Q: What does GGA-PBEsol give for Zn3Hg3Se5Te [C2/m] (remark: doubtful: this method may have relaxed the cell to another structure than the given one)?
A: The V/N is 22 Å³ per atom.

Task: estimate the r²SCAN result for BaNb7O9 [P4/mmm].
Answer: ħω_p 3.0 eV, Fermi-surface rms of the electron group velocity 0.46 ×10⁶ m/s, Allen–Dynes logarithmically averaged phonon energy 28 meV, ħω̄_2 34 meV, product λ⟨ω²⟩ of electron-phonon coupling strength and mean-square phonon energy 350 meV² and λ-weighted median phonon energy 26 meV

Task: estimate the r²SCAN+U result for KTl2UBr6 [R3].
Answer: principal component of the electric field gradient at the potassium site 0.53 ×10²¹ V/m², EFG asymmetry (K) 0.00, K quadrupolar coupling constant CQ (absolute value) 0.772 MHz and highest-frequency K NQR line 0.386 MHz

Q: What does r²SCAN give for VW3P8 [Cm] (remark: metallic, and in good metals electrons carry most of the heat)?
A: The Pugh ratio (K/G) is 1.45, the longitudinal speed of sound is 6.60 km/s, the transverse sound velocity is 3.95 km/s, the average elastic wave velocity vm is 4.38 km/s, the ΘD is 535 K and the minimum lattice thermal conductivity κ_min is 1.4 W/m-K.

Q: What does GGA-PBEsol give for Y4CdAuZn2 [P2/m] (superlattice with a 2 + 2 repeat)?
A: The computed energy gap is 0.0 eV.

Q: What does a dielectric-dependent hybrid+SOC give for the SrSn0.5Ti0.5O3/Sr0.5Pb0.5TiO3 heterojunction, (001) orientation, at the in-plane lattice constant of KTaO3?
A: The barrier height for holes going from SrSn0.5Ti0.5O3 to Sr0.5Pb0.5TiO3 is -1.260 eV, the computed energy gap of SrSn0.5Ti0.5O3 is 5.191 eV and the computed energy gap of Sr0.5Pb0.5TiO3 is 2.618 eV.

Q: What does HSE06 give for Ga2In2BN5 [Imm2]?
A: The V/N is 12 Å³ per atom.

Task: estimate the r²SCAN+SOC result for holes in AgTaS3 [Cmcm] (remark: The undoped crystal's own electrons and holes change the coefficient by 10 μV/K or more up to 10¹⁹ per cm³ at 300 K, up to 10²⁰ at 600 K and up to 10²⁰ at 900 K, and the second set's often at heavier doping and lower temperature too. Those values hang on the gap, and on giving electrons and holes the same relaxation time. r2SCAN usually makes a gap too narrow. HSE06 gives these bands a gap of 0.41 eV).
Answer: (PF/τ)_max (300 K) 4.0 ×10¹⁰ W/(m K² s), (PF/τ)_max (600 K) 10 ×10¹⁰ W/(m K² s) and (PF/τ)_max (900 K) 20 ×10¹⁰ W/(m K² s)

Task: estimate the r²SCAN with HSE06 band edges result for a F dopant on a Se site in Na2Se3 [Pnma] (4c position, (x, y, z) = (0.25, 0.25, 0.84), growth chemical potentials minimizing the defect's E_form).
Answer: E_f(q = +1, EF = E_VBM) 1.40 eV, E_f(q = 0, EF = E_VBM) 1.73 eV and E_f(q = -1, EF = E_VBM) 2.05 eV

Task: estimate the LAK result for LiAgIn2Se4 [I-4] (remark: doubtful: it includes the strain energy of another functional's geometry).
Answer: formation enthalpy -0.8 eV atom⁻¹

Task: estimate the r²SCAN+rVV10 with HSE06 band edges result for the Te self-interstitial in BaAl2Te4 [P4/nbm] (at the defect's most favorable μ limit).
Answer: ΔHf (EF = E_VBM + Eg/2) 1.26 eV

Q: What does r²SCAN+rVV10 give for a film of OsAs2 (010) on tetragonal GeO2 (101)?
A: The shortest interatomic distance across the interface is 1.81 angstrom.

Task: estimate the r²SCAN shifted to the HSE06 gap result for Na2Ru3O8 [C2/m].
Answer: computed absorption onset relative to the band gap 0.24 eV, energy at which direct absorption first reaches 10 per micrometre 1.84 eV, direct contribution to the absorption coefficient at 589 nm 31 per μm and ideal PCE at 0.5 μm absorber thickness (direct transitions only) 23.3 %

Q: What does r²SCAN give for a (130) slab of Sc3CuO [Cmcm] (Cu termination above Sc)?
A: The tensile surface stress τ averaged over in-plane directions is 1.4 N/m.

Q: What does r²SCANh give for delafossite CuScO2 [R-3m]?
A: The optical permittivity ε_opt is 4.99, the lowest zone-center optical phonon frequency is 141 1/cm and the highest optical phonon frequency for q → 0 including the nonanalytic term is 763 1/cm.

Q: What does PBEsol+DMFT give for L10 CoNi (superlattice with a 1 + 1 repeat)?
A: The largest paramagnetic-state d-shell local moment at long times is 1.025 Bohr magnetons, the largest unscreened (instantaneous) d-shell local moment is 1.670 Bohr magnetons and the effective mass enhancement is 2.433.